Q: What does r2SCAN with HSE06 band edges give for phosphorus replacing silicon (PSi) in Cu2MgSiS4 [I-42m]?
A: The emission width at 300 K (hole capture at charge 0) is 0.39 eV.

Q: What does r2SCAN with HSE06 band edges give for europium replacing zinc (EuZn) in zinc silicate-III?
A: The emission width at 300 K (hole capture at charge 0) is 0.53 eV.

Q: What does r2SCAN with HSE06 band edges give for interstitial H in Ga4TiO8 [C2/m] (remark: further charges may be stable)?
A: The emission width at 300 K (hole capture at charge 0) is 0.60 eV.

Q: What does r2SCAN with HSE06 band edges give for a hafnium antisite on the copper site (HfCu) in Cu2HfTe2Se [C2/m] (site 4i at 0.05 0 0.16)?
A: The emission width at 300 K (hole capture at charge 0) is 0.20 eV.

Task: estimate the r2SCAN+rVV10 with HSE06 band edges result for lithium replacing cadmium (LiCd) in ordered Mg0.2Cd0.8S [I-4].
Answer: emission width at 300 K (electron capture at charge 0) 0.42 eV

Task: estimate the r2SCAN+rVV10 with HSE06 band edges result for a vacancy on the sulfur sublattice (VS) in Mg3Se2S [Cc].
Answer: emission width at 300 K (hole capture at charge 0) 0.57 eV

Q: What does HSE give for a vacancy on the oxygen sublattice (VO) in zirconium molybdate (ZrMo2O8) [C2/m] (site 4i at 0.16 0 0.28) (remark: further charges may be stable)?
A: The emission width at 300 K (hole capture at charge +1) is 0.79 eV.

Task: estimate the r2SCAN+rVV10 with HSE06 band edges result for tin replacing arsenic (SnAs) in As2SeS2 [P2_1/c] (site 4e at 0.29 0.67 0.98).
Answer: emission width at 300 K (electron capture at charge 0) 0.28 eV

Task: estimate the r2SCAN with HSE06 band edges result for a lead antisite on the titanium site (PbTi) in tetragonal lead titanium oxide (remark: further charges may be stable).
Answer: emission width at 300 K (electron capture at charge -1) 0.64 eV

Task: estimate the r2SCAN+rVV10 with HSE06 band edges result for F on Se's site in GeAsSe [Pnna].
Answer: emission width at 300 K (hole capture at charge 0) 0.43 eV

Task: estimate the r2SCAN with HSE06 band edges result for a vacancy on the magnesium sublattice (VMg) in olivine-type magnesium thioaluminate (remark: further charges may be stable).
Answer: emission width at 300 K (electron capture at charge -1) 0.45 eV

Task: estimate the r2SCAN with HSE06 band edges result for manganese replacing zirconium (MnZr) in SrZr(PO4)2 [P-1] (remark: further charges may be stable).
Answer: emission width at 300 K (electron capture at charge 0) 0.89 eV

Task: estimate the r2SCAN with HSE06 band edges result for a vacancy on the oxygen sublattice (VO) in Bi2GeO5 [Cmc2_1] (site 8b at 0.25 0.01 0.72) (remark: further charges may be stable).
Answer: emission width at 300 K (hole capture at charge 0) 0.55 eV

Q: What does r2SCAN+rVV10 with HSE06 band edges give for a vacancy on the selenium sublattice (VSe) in NaDySe2 [R-3m] (remark: further charges may be stable)?
A: The emission width at 300 K (hole capture at charge +1) is 0.41 eV.

Task: estimate the r2SCAN+rVV10 with HSE06 band edges result for a tellurium antisite on the zinc site (TeZn) in ordered ZnTe0.5Se0.5 [P3m1] (site 1b at 1/3 2/3 0.47).
Answer: emission width at 300 K (electron capture at charge +1) 0.33 eV

Task: estimate the r2SCAN with HSE06 band edges result for nitrogen replacing oxygen (NO) in zirconium diphosphate (ZrP2O7) [Pnnm] (site 2c at 0 0.5 0) (remark: The perfect crystal gains by a distortion that a defect or a carrier set off in another calculation, so it is probably unstable at 0 K, and these numbers are for the undistorted form).
Answer: emission width at 300 K (electron capture at charge 0) 0.90 eV

Task: estimate the r2SCAN with HSE06 band edges result for carbon replacing oxygen (CO) in delafossite copper gallium oxide.
Answer: emission width at 300 K (electron capture at charge 0) 0.43 eV

Q: What does r2SCAN with HSE06 band edges give for Si vacancy in wadsleyite (Mg2SiO4) [Imma] (remark: further charges may be stable)?
A: The emission width at 300 K (electron capture at charge -3) is 0.78 eV.

Q: What does r2SCAN with HSE06 band edges give for niobium replacing hafnium (NbHf) in Mg2HfO4 [C2/m]?
A: The emission width at 300 K (hole capture at charge 0) is 0.75 eV.

Q: What does r2SCAN with HSE06 band edges give for Li on Ca's site in Ca3AlN3 [P21/c] (site 4e at 0.35 0.72 0.8) (remark: further charges may be stable)?
A: The emission width at 300 K (electron capture at charge 0) is 0.50 eV.

Q: What does r2SCAN with HSE06 band edges give for holmium replacing hafnium (HoHf) in monoclinic hafnium dioxide?
A: The emission width at 300 K (electron capture at charge 0) is 0.62 eV.

Q: What does r2SCAN with HSE06 band edges give for a vacancy on the germanium sublattice (VGe) in olivine-type Mg2GeS4 (remark: further charges may be stable)?
A: The emission width at 300 K (electron capture at charge +1) is 0.53 eV.

Task: estimate the r2SCAN with HSE06 band edges result for potassium replacing barium (KBa) in BaZn(BO3)F [P-6] (remark: further charges may be stable).
Answer: emission width at 300 K (electron capture at charge 0) 0.73 eV

Task: estimate the r2SCAN with HSE06 band edges result for iron replacing scandium (FeSc) in Sr6Sc2Al4O15 [C2].
Answer: emission width at 300 K (hole capture at charge -1) 0.70 eV